crystal & symmetry & case & method & remark & result \\
\hline
SrZn4Ga3 & P4/mmm & - & r²SCAN & - & interband ε2 (0.5 eV) 67; interband ε2 (0.75 eV) 46; interband ε2 (1 eV) 30; interband ε2 (1.25 eV) 21; interband ε2 (1.5 eV) 16; interband ε2 (2 eV) 15 \\
CaLaCrTiO₆ & Pc, No. 7 & - & r2SCAN+U & without LO-TO splitting & top optical phonon 766 cm⁻¹ \\
intermetallic Zr₄RhCu & Cmmm, No. 65 & - & r²SCAN & - & volume 19.3 Å³ per atom \\
intermetallic MgAu₃ & Cmcm, No. 63 & - & r²SCAN & - & unscreened plasma energy of free electrons 5.39 eV; least unscreened plasma energy over polarisations 4.83 eV; plasmonic quality −ε1/ε2 at 633 nm 2.3; sunlight absorbed by an opaque piece 21 %; daylight through a 10 nm film 39 %; width of hyperbolic range 0.00 eV \\
C2H3AgN3O4Re & P-1 & - & r2SCAN+rVV10 & - & energy above hull 184 meV/atom; cohesive energy 4.87 eV/atom; density 4.33 g/cm³; formation energy with spin-orbit coupling -0.626 eV/atom \\
cesium lanthanum niobium oxide CsLaNb₂O₇ & P4/mmm, No. 123 & electrons & r2SCAN+SOC & - & highest power factor over relaxation time (300 K) 9.0 ×10¹⁰ W/(m K² s); highest power factor over relaxation time (600 K) 19 ×10¹⁰ W/(m K² s); highest power factor over relaxation time (900 K) 28 ×10¹⁰ W/(m K² s) \\
intermetallic SrMg₂Pt & Cmcm, No. 63 & - & PET-OMat-S (machine-learned potential) & - & bulk modulus 40 GPa \\
Hf2Ti2SnS10 & C2/m & at 4 GPa & CHGNet 0.3.0+D3(BJ) (machine-learned potential) & - & volume 18.8 Å³ per atom \\
Ni₂In₃ (011̄1)/GaGeTe (0001) & - & - & r2SCAN+rVV10 & - & shortest distance across 2.58 Å; interface dipole 0.31 eV \\
intermetallic Mg₂PdGa₈ & P4/mmm, No. 123 & neutral Gaᵢ, 33-atom cell, chemical potentials of the pure elements & SevenNet-l3i5 (machine-learned potential) & - & defect formation energy 0.77 eV \\
Sn2O(SO4) & P-421c & - & r²SCAN & - & rms displacement along one axis at 298 K (Sn) 0.121 Å; rms displacement along one axis at 298 K (S) 0.114 Å; rms displacement along one axis at 298 K (O) 0.140 Å \\
zinc manganese fluoride ZnMnF₆ & P3̄1c, No. 163 & - & r2SCAN+U & - & quadrupole coupling size (Mn) 1.90 MHz; highest NQR line (Mn) 0.569 MHz; field gradient Vzz (F) 16.0 ×10²¹ V/m²; field gradient's asymmetry (F) 0.23 \\
4H-silicon carbide & - & Cu(C), site at 0 0 0.19, multiplicity 2, Wyckoff letter a & DD-RSH-CAM & further charges may be stable & transition level above valence band (0/-1) 2.81 eV; transition level below conduction band (0/-1) 0.55 eV; transition level above valence band (-1/-2) 3.24 eV; transition level below conduction band (-1/-2) 0.12 eV \\
intermetallic Hf₂ZrNi₃Ga₃ & Amm2, No. 38 & - & DFT-LDA & - & density of states within about 0.4 eV of the Fermi level 0.450 states/eV per atom \\
FePd2Au2 & I4/mmm & - & r²SCAN & - & net moment 0.00 μB per atom \\
MoSBr₃ & C2/c, No. 15 & - & r2SCAN+U+rVV10 & - & Curie Weiss temperature -955 K \\
Ti₅Si₂C₃ MAX phase & - & - & r²SCAN & - & energy of formation -0.90 eV per atom \\
Rb2CaSnBr6 & P21/c & - & r2SCAN+rVV10 & - & calculated least direct gap 3.58 eV; calculated band gap with spin-orbit coupling 3.37 eV \\
Rb2CaZn2O4 & C2/m & - & r²SCAN & - & electron mass (at 3° from c) 0.43 m_e; electron mass (across that direction) 0.35 m_e \\
sodium silver lead bromide NaAgPb₂Br₆ & R3, No. 146 & - & r2SCAN+rVV10 & - & electron density of states mass 4.6 m_e; effective density of conduction states at 300 K 2.4e+20 per cm³; distance to the next conduction band 0.05 eV; hole mass 9.1 m_e; hole density of states mass 14 m_e; effective density of valence states at 300 K 1.3e+21 per cm³ \\
intermetallic TaMn₂Fe₆ & Cmc2₁, No. 36 & - & r²SCAN & - & largest atomic moment 4.06 μB; magnetisation 1.68 T; size of the spin polarisation at Fermi level 37 %; lead of parallel spins over the best other order -7 meV per magnetic atom \\
Sr2CuF6 & Cmce & - & G0W0@HSE06 & - & least direct gap within one spin by G0W0 from HSE06 8.92 eV; splitting of the conduction edge between the spins by G0W0 from HSE06 0.81 eV; band gap by G0W0 from HSE06 8.36 eV; splitting of the valence edge between the spins by G0W0 from HSE06 0.45 eV \\
intermetallic ScHf₂Zr & R3m, No. 160 & - & r²SCAN & - & field gradient Vzz (Sc) -0.82 ×10²¹ V/m²; field gradient's asymmetry (Sc) 0.00; quadrupole coupling size (Sc) 4.38 MHz; highest NQR line (Sc) 0.939 MHz; field gradient Vzz (Zr) 3.07 ×10²¹ V/m²; field gradient's asymmetry (Zr) 0.00 \\
BaMn(CO₃)F₂ & P6₃/m, No. 176 & - & r2SCAN+U & - & rms displacement along one axis at 0 K (Ba) 0.040 Å; rms displacement along one axis at 0 K (Mn) 0.047 Å; rms displacement along one axis at 0 K (C) 0.053 Å; rms displacement along one axis at 0 K (O) 0.064 Å; rms displacement along one axis at 0 K (F) 0.071 Å \\